Calculations on IrGa2 (space group P-62m) with DFT-HSE06 (remark: doubtful: it includes the strain energy of another functional's geometry) yield an enthalpy of formation of -0.49 eV atom⁻¹.
Calculations on Na2NiF5 (space group C2/c) with r²SCAN+U yield an avg. on-site spring constant k of Na of 62 N/m, an avg. on-site spring constant k of Ni of 509 N/m and an avg. on-site spring constant k of F of 128 N/m.